DFT results

Bi2MnGaO6 (P1)
functional: r2SCAN+U shifted to the HSE06 gap
refractive index at long wavelengths: 2.34
electronic permittivity: 5.47
refractive index at 589 nm: 2.45
birefringence at long wavelengths: 0.143
birefringence at 589 nm: 0.153
onset of direct absorption at 1 per μm: 2.73 eV

Ba2SiSe5 (Cm)
functional: r2SCAN+rVV10 shifted to the HSE06 gap
refractive index at long wavelengths: 2.40
electronic permittivity: 5.75
refractive index at 589 nm: 2.60
birefringence at long wavelengths: 0.147
birefringence at 589 nm: 0.179
onset of direct absorption at 1 per μm: 2.14 eV

RbLaZnSe3 (Cmcm)
functional: r2SCAN+rVV10 shifted to the HSE06 gap
refractive index at long wavelengths: 2.28
electronic permittivity: 5.19
refractive index at 589 nm: 2.41
birefringence at long wavelengths: 0.126
birefringence at 589 nm: 0.156
Abbe number: 12

Li3Mg2NpS6 (C2/m)
functional: r2SCAN shifted to the HSE06 gap
refractive index at long wavelengths: 2.42
electronic permittivity: 5.85
refractive index at 589 nm: 2.65
birefringence at long wavelengths: 0.113
birefringence at 589 nm: 0.161
onset of direct absorption at 1 per μm: 2.23 eV

Rb3CuHg2Cl8 (P-3m1)
functional: r2SCAN+rVV10 shifted to the HSE06 gap
refractive index at long wavelengths: 1.98
electronic permittivity: 3.91
refractive index at 589 nm: 2.27
birefringence at long wavelengths: 0.008
birefringence at 589 nm: 0.136
onset of direct absorption at 1 per μm: 1.86 eV

Cs2NaAsO4 (P2_1/m)
functional: r2SCAN shifted to the HSE06 gap
refractive index at long wavelengths: 1.67
electronic permittivity: 2.80
refractive index at 589 nm: 1.69
birefringence at long wavelengths: 0.012
birefringence at 589 nm: 0.012
Abbe number: 52

Ba5Mn3O12F (P6_3/m)
functional: r2SCAN+U shifted to the HSE06 gap
refractive index at long wavelengths: 1.92
electronic permittivity: 3.68
refractive index at 589 nm: 1.97
birefringence at long wavelengths: 0.008
birefringence at 589 nm: 0.007
Abbe number: 23

RbCuIrBr6 (C2)
functional: r2SCAN+rVV10 shifted to the HSE06 gap
refractive index at long wavelengths: 2.14
electronic permittivity: 4.60
refractive index at 589 nm: 2.04
birefringence at long wavelengths: 0.309
birefringence at 589 nm: 0.240
onset of direct absorption at 1 per μm: 1.45 eV

MgO (Pm-3m)
functional: r2SCAN shifted to the HSE06 gap
refractive index at long wavelengths: 1.80
electronic permittivity: 3.24
refractive index at 589 nm: 1.82
Abbe number: 49
onset of direct absorption at 1 per μm: 5.29 eV
calculated onset above band gap: 1.10 eV
lab value: MgO (Fm-3m): refractive index = 1.73 (at 589 nm); MgO (phase not stated): electronic permittivity = 2.95 (optical frequencies)

Rb3La2SmS6 (C2/m)
functional: r2SCAN+rVV10 shifted to the HSE06 gap
refractive index at long wavelengths: 2.13
electronic permittivity: 4.55
refractive index at 589 nm: 2.23
birefringence at long wavelengths: 0.102
birefringence at 589 nm: 0.127
Abbe number: 15

C14H28Cu2O20 (P-1)
functional: r2SCAN+rVV10 shifted to the HSE06 gap
refractive index at long wavelengths: 1.69
electronic permittivity: 2.85
refractive index at 589 nm: 1.72
birefringence at long wavelengths: 0.208
birefringence at 589 nm: 0.236
Abbe number: 27

Li3Nd2SmTe6 (C2/m)
functional: r2SCAN+rVV10 shifted to the HSE06 gap
refractive index at long wavelengths: 2.80
electronic permittivity: 7.86
refractive index at 589 nm: 3.28
birefringence at long wavelengths: 0.118
birefringence at 589 nm: 0.229
onset of direct absorption at 1 per μm: 2.56 eV